Calculated properties

## Mn2Fe3Ga3 (space group Pmmm, orthorhombic)
r2SCAN+DMFT at 600 K with a fixed double counting results
visible light transmittance of a 10 nm metal film (DMFT): 24 %
E_g from paramagnetic DMFT optics: 0.0 eV
∫σ_DMFT(ω)dω/∫σ_band(ω)dω for ħω below 0.5 eV: 52 %
α_DMFT(λ = 5000 nm): 24.9 per μm
DMFT-calculated reflectivity R at λ = 5000 nm: 82 %
flat-surface solar absorptivity calculated by DMFT: 41.8 %